Calculated properties

Calculations on Hf2OsBeB in Pmc21 with a learned potential, harmonic, at constant volume, on a structure that the potential relaxed and DFT didn't yield a lattice specific heat Cv at 298 K (harmonic phonons, ML potential) of 101.5 J/(mol K).

Calculations on TiSe2 in P63mc, No. 186 (-0.8% biaxial strain in the (0001) plane) with PBEsol+DMFT yield an electronic specific heat coefficient Cel/T of 2.565 mJ/(mol K²).

With r2SCAN, we obtain for glassy W-Pd-Co (18 at.% Pd and 12 at.% Co, balance W) (remark: a learned potential made the glass; some cells are partly ordered) a vibrational contribution to the entropy at 300 K of 4.50 k_B per atom and a zero-point energy per atom of 26.7 meV/atom.

With r2SCAN, we obtain for Y3PdAu2 in P4/mmm, No. 123 an energy above the convex hull of 45 meV/atom, a cohesive energy of the solid of 4.79 eV per atom, a density of states at the Fermi level of 0.65 per eV per atom, a band-structure Sommerfeld coefficient γ_band of 9.24 mJ/(mol K²), a mass per unit volume of 9.43 g/cm³ and a SOC-corrected formation energy of -0.920 eV per atom.

With r²SCAN, harmonic, at constant volume, we obtain for CaZn2N2 in P-3m1 a CV(298 K) from r2SCAN harmonic phonons of 104.0 J/(mol K).

Calculations on aluminum lanthanum yttrium titanium oxide glass (La/(Al+La+Y+Ti) = 0.3, Y/(Al+La+Y+Ti) = 0.13, Ti/(Al+La+Y+Ti) = 0.07) with r²SCAN+rVV10 (remark: a learned potential made the glass) yield a vibrational contribution to the entropy at 300 K of 2.26 k_B per atom and a zero-point energy per atom of 73.5 meV/atom.

Calculations on Nb2Te3 in C2/m, No. 12 with r²SCAN+rVV10 yield an energy above the convex hull of 19 meV/atom, a cohesive energy of the solid of 4.75 eV per atom, a density of states at the Fermi level of 0.41 per eV per atom, a band-structure Sommerfeld coefficient γ_band of 4.75 mJ/(mol K²), a mass per unit volume of 7.62 g/cm³ and a SOC-corrected formation energy of -0.533 eV per atom.

Calculations on Hf2FeIn in P4/mmm, No. 123 with PBEsol+DMFT yield an electronic specific heat coefficient Cel/T of 11.248 mJ/(mol K²).

With PBEsol+DMFT, we obtain for CsCoS2 in Immm, No. 71 (-1.2% uniaxial strain along [001]) an electronic specific heat coefficient Cel/T of 22.052 mJ/(mol K²).

Calculations on the LaCoBN(100) surface in P4/nmm, No. 129 (16.6 Å film) with PBEsol+DMFT yield an electronic specific heat coefficient Cel/T of 2.884 mJ/(mol K²).

With r2SCAN, we obtain for Co21Al2B6 in Fm-3m an energy above the convex hull of 32 meV/atom, a cohesive energy of the solid of 5.11 eV per atom, a density of states at the Fermi level of 0.84 per eV per atom, a band-structure Sommerfeld coefficient γ_band of 57.7 mJ/(mol K²) and a mass per unit volume of 8.04 g/cm³.

With PBEsol+DMFT, we obtain for Ta3NbFe4Co4Ga4 in P-43m, No. 215 (at 2 GPa) an electronic specific heat coefficient Cel/T of 92.46 mJ/(mol K²).

With PBEsol+DMFT, we obtain for Ti3V2N4 in C2/m, No. 12 (at 4 GPa) an electronic specific heat coefficient Cel/T of 5.652 mJ/(mol K²).

Calculations on CaB2C6 in Fmm2, No. 42 with r2SCAN yield an entropy of lattice vibrations at 50 K of 5.4 J/(mol K), an entropy of lattice vibrations at 100 K of 18.9 J/(mol K), an entropy of lattice vibrations at 200 K of 50.4 J/(mol K), an entropy of lattice vibrations at 298 K of 82.8 J/(mol K), an entropy of lattice vibrations at 600 K of 175.5 J/(mol K) and an entropy of lattice vibrations at 1000 K of 269.1 J/(mol K).

Calculations on K2SbB3O8 in P21/c, No. 14 with r2SCAN yield a Cv (T = 50 K) of 39 J/(mol K), a Cv (T = 100 K) of 95 J/(mol K), a Cv (T = 200 K) of 169 J/(mol K), a Cv (T = 298 K) of 218 J/(mol K), a Cv (T = 600 K) of 295 J/(mol K) and a Cv (T = 1000 K) of 326 J/(mol K).

Calculations on Ca6InO8 in Fm-3m, No. 225 with r2SCAN yield an energy above the convex hull of 80 meV/atom, a cohesive energy of the solid of 5.32 eV per atom, a density of states at the Fermi level of 0.31 per eV per atom, a band-structure Sommerfeld coefficient γ_band of 10.8 mJ/(mol K²) and a mass per unit volume of 3.70 g/cm³.

With PET-MAD, harmonic, at constant volume, on a structure that the potential relaxed and DFT didn't, we obtain for HfZr2N4 in Pnma, No. 62 a lattice specific heat Cv at 298 K (harmonic phonons, ML potential) of 130.9 J/(mol K).

Calculations on Y3Rh2Ag in P4/mmm, No. 123 with r2SCAN yield an energy above the convex hull of 0.0 meV/atom, a cohesive energy of the solid of 5.05 eV per atom, a density of states at the Fermi level of 0.58 per eV per atom, a band-structure Sommerfeld coefficient γ_band of 8.22 mJ/(mol K²) and a mass per unit volume of 7.56 g/cm³.

With PBEsol+DMFT at 600 K with a fixed double counting, we obtain for CoAl5 in I4/mcm a smaller of the magnetic-ion shares of the valence and conduction band edge states in DMFT, taken as 0 when no gap exists or a wide band sets it of 0.00 % and an electronic heat capacity coefficient by DMFT of 4.38 mJ/(mol K²).

With r2SCAN, we obtain for Hf5Fe4Ni in P4/mmm, No. 123 an energy above the convex hull of 65 meV/atom, a cohesive energy of the solid of 5.70 eV per atom, a density of states at the Fermi level of 0.43 per eV per atom, a band-structure Sommerfeld coefficient γ_band of 10.1 mJ/(mol K²), a mass per unit volume of 12.53 g/cm³ and a SOC-corrected formation energy of -0.200 eV per atom.

Calculations on HfZrAu2Ga2 in P-6m2 with r2SCAN yield an energy above the convex hull of 24 meV/atom, a cohesive energy of the solid of 4.71 eV per atom, a density of states at the Fermi level of 0.30 per eV per atom, a band-structure Sommerfeld coefficient γ_band of 4.26 mJ/(mol K²), a mass per unit volume of 12.16 g/cm³ and a SOC-corrected formation energy of -0.648 eV per atom.

Calculations on ScGaO3 in R-3, No. 148 with r2SCAN yield a Cv (T = 50 K) of 7.5 J/(mol K), a Cv (T = 100 K) of 31.0 J/(mol K), a Cv (T = 200 K) of 72.5 J/(mol K), a Cv (T = 298 K) of 94.5 J/(mol K), a Cv (T = 600 K) of 115.5 J/(mol K) and a Cv (T = 1000 K) of 121.5 J/(mol K).

With r2SCAN, we obtain for Ni2IrPt3 in Cmmm, No. 65 an energy above the convex hull of 77 meV/atom, a cohesive energy of the solid of 5.61 eV per atom, a density of states at the Fermi level of 1.12 per eV per atom, a band-structure Sommerfeld coefficient γ_band of 15.78 mJ/(mol K²), a mass per unit volume of 18.12 g/cm³ and a SOC-corrected formation energy of -0.030 eV per atom.

Calculations on Sc4CuAg3 in P4/mmm with r2SCAN yield an energy above the convex hull of 4 meV/atom, a cohesive energy of the solid of 3.84 eV per atom, a density of states at the Fermi level of 0.67 per eV per atom, a band-structure Sommerfeld coefficient γ_band of 12.72 mJ/(mol K²) and a mass per unit volume of 6.14 g/cm³.